Within r2SCAN with HSE06 band edges, a niobium atom occupying a zirconium lattice site in ZrF4 (zirconium(IV) fluoride) (space group P2_1/c) is found to have a zero-phonon line (ZPL) for hole capture at q = 0 of 5.14 eV, a relaxation energy E_rel (hole capture, initial charge 0) of 1.33 eV, an average phonon energy for hole capture in charge state 0 of 70 meV, a lower bound on the electron–phonon coupling strength (Huang–Rhys S) for hole capture at defect charge 0 of 19.0 and a PL peak position for radiative hole capture by the 0 charge state of 3.81 eV. Within r2SCAN+rVV10 with HSE06 band edges, the sulfur self-interstitial in Cs3AsS4 (cesium tetrathioarsenate) (space group Pnma) is found to have a zero-phonon line for electron capture in charge state +1 of 2.85 eV, an E_rel (e⁻ capture at q = +1) of 0.47 eV, a ⟨ħω⟩ (e⁻ capture, initial q = +1) of 35 meV, a Huang–Rhys factor S (lower bound, electron capture, q = +1) of 13.3, a classical barrier for electron capture by multiphonon emission at a center of charge +1 of 3.05 eV and a luminescence band maximum for radiative capture of an electron by the defect with charge +1 of 2.38 eV. Within r2SCAN with HSE06 band edges, a phosphorus atom occupying a nitrogen lattice site in anti-bixbyite trimagnesium dinitride (site 8a: 0 0 0) is found to have a zero-phonon line for electron capture in charge state +1 of 2.05 eV, an E_rel (e⁻ capture at q = +1) of 0.38 eV, a ⟨ħω⟩ (e⁻ capture, initial q = +1) of 63 meV, a Huang–Rhys factor S (lower bound, electron capture, q = +1) of 6.0, a classical barrier for electron capture by multiphonon emission at a center of charge +1 of 1.82 eV and a luminescence band maximum for radiative capture of an electron by the defect with charge +1 of 1.67 eV. Within r2SCAN with HSE06 band edges, a chlorine atom occupying an oxygen lattice site in huntite CaMg3(CO3)4 (reduced coordinates (0.86, 0, 0.5), position 9e) is found to have a zero-phonon line (ZPL) for hole capture at q = 0 of 4.29 eV, a relaxation energy E_rel (hole capture, initial charge 0) of 2.40 eV, an average phonon energy for hole capture in charge state 0 of 84 meV, a lower bound on the electron–phonon coupling strength (Huang–Rhys S) for hole capture at defect charge 0 of 28.4, a classical hole capture barrier from the configuration coordinate diagram (initial charge 0) of 0.38 eV and a PL peak position for radiative hole capture by the 0 charge state of 1.90 eV. A nitrogen atom occupying an oxygen lattice site in BaZnO2 (barium zinc oxide) (space group P3_121) was studied in r2SCAN with HSE06 band edges, where its zero-phonon line (ZPL) for hole capture at q = -1 equals 2.21 eV, its relaxation energy E_rel (hole capture, initial charge -1) equals 0.72 eV, its average phonon energy for hole capture in charge state -1 equals 44 meV, its lower bound on the electron–phonon coupling strength (Huang–Rhys S) for hole capture at defect charge -1 equals 16.2, its classical hole capture barrier from the configuration coordinate diagram (initial charge -1) equals 0.78 eV and its PL peak position for radiative hole capture by the -1 charge state equals 1.49 eV. An oxygen-site vacancy in beta-silver vanadium trioxide (space group Cm) (site 2a: 0.43 0 0.85) was studied in r2SCAN with HSE06 band edges, where its zero-phonon line (ZPL) for hole capture at q = +1 equals 1.45 eV, its relaxation energy E_rel (hole capture, initial charge +1) equals 0.46 eV, its average phonon energy for hole capture in charge state +1 equals 84 meV, its lower bound on the electron–phonon coupling strength (Huang–Rhys S) for hole capture at defect charge +1 equals 5.4, its classical hole capture barrier from the configuration coordinate diagram (initial charge +1) equals 0.55 eV and its PL peak position for radiative hole capture by the +1 charge state equals 1.00 eV. Indium on the barium site in barium indium phosphide Ba3In2P4 (space group C2/c) (reduced coordinates (0, 0.1, 0.25), position 4e) was studied in r2SCAN+rVV10 with HSE06 band edges (remark: further charges may be stable), where its zero-phonon line for electron capture in charge state 0 equals 1.01 eV, its E_rel (e⁻ capture at q = 0) equals 0.33 eV, its ⟨ħω⟩ (e⁻ capture, initial q = 0) equals 21 meV, its Huang–Rhys factor S (lower bound, electron capture, q = 0) equals 15.3, its classical barrier for electron capture by multiphonon emission at a center of charge 0 equals 0.36 eV and its luminescence band maximum for radiative capture of an electron by the defect with charge 0 equals 0.68 eV. Within r2SCAN with HSE06 band edges, interstitial hydrogen in thorium sulfide Th2S5 (space group Pbcn) is found to have a zero-phonon line (ZPL) for hole capture at q = -1 of 1.41 eV, a relaxation energy E_rel (hole capture, initial charge -1) of 1.13 eV, an average phonon energy for hole capture in charge state -1 of 22 meV, a lower bound on the electron–phonon coupling strength (Huang–Rhys S) for hole capture at defect charge -1 of 52.3 and a classical hole capture barrier from the configuration coordinate diagram (initial charge -1) of 0.02 eV. Within DD-RSH-CAM, Ti on C's site in Si2(CN2)N2 (space group Aea2) is found to have a zero-phonon line for electron capture in charge state +1 of 4.88 eV, an E_rel (e⁻ capture at q = +1) of 1.26 eV, a ⟨ħω⟩ (e⁻ capture, initial q = +1) of 72 meV, a classical barrier for electron capture by multiphonon emission at a center of charge +1 of 2.62 eV, a luminescence band maximum for radiative capture of an electron by the defect with charge +1 of 3.63 eV and an emission bandwidth at 300 K for electron capture by a center of charge +1 of 0.75 eV. A tantalum-site vacancy in sodium barium tantalum oxide NaBa3TaO6 (space group R-3c) was studied in r2SCAN with HSE06 band edges (remark: further charges may be stable), where its zero-phonon line for electron capture in charge state -4 equals 2.54 eV, its E_rel (e⁻ capture at q = -4) equals 0.74 eV, its ⟨ħω⟩ (e⁻ capture, initial q = -4) equals 39 meV, its Huang–Rhys factor S (lower bound, electron capture, q = -4) equals 19.0, its classical barrier for electron capture by multiphonon emission at a center of charge -4 equals 1.09 eV and its luminescence band maximum for radiative capture of an electron by the defect with charge -4 equals 1.80 eV. The nitrogen self-interstitial in scandium aluminum nitride ScAl3N4 (space group Cm) was studied in r2SCAN with HSE06 band edges, where its zero-phonon line (ZPL) for hole capture at q = -1 equals 2.65 eV, its relaxation energy E_rel (hole capture, initial charge -1) equals 0.97 eV, its average phonon energy for hole capture in charge state -1 equals 71 meV, its lower bound on the electron–phonon coupling strength (Huang–Rhys S) for hole capture at defect charge -1 equals 13.7, its classical hole capture barrier from the configuration coordinate diagram (initial charge -1) equals 0.73 eV and its PL peak position for radiative hole capture by the -1 charge state equals 1.68 eV. A magnesium atom occupying an yttrium lattice site in Gd2S3-type yttrium sesquioxide (space group Pnma) (on the 4c site with fractional coordinates (0.18, 0.25, 0.2)) was studied in r2SCAN with HSE06 band edges, where its zero-phonon line for electron capture in charge state 0 equals 3.49 eV, its E_rel (e⁻ capture at q = 0) equals 1.39 eV, its ⟨ħω⟩ (e⁻ capture, initial q = 0) equals 58 meV, its Huang–Rhys factor S (lower bound, electron capture, q = 0) equals 23.8, its classical barrier for electron capture by multiphonon emission at a center of charge 0 equals 0.80 eV and its luminescence band maximum for radiative capture of an electron by the defect with charge 0 equals 2.10 eV.